Simulation summary

SrReN3 (C2/c) | r2SCAN + SOC | valence-band spin splitting: 0.00 meV | spin-splitting parameter α of the valence band: 0.00 eV Å | conduction-band spin splitting: 0.00 meV | conduction-band spin-splitting constant α: 0.00 eV Å
Na4Bi3InS8 (R-3m) | r2SCAN + SOC | valence-band spin splitting: 0.00 meV | spin-splitting parameter α of the valence band: 0.00 eV Å | conduction-band spin splitting: 0.00 meV | conduction-band spin-splitting constant α: 0.00 eV Å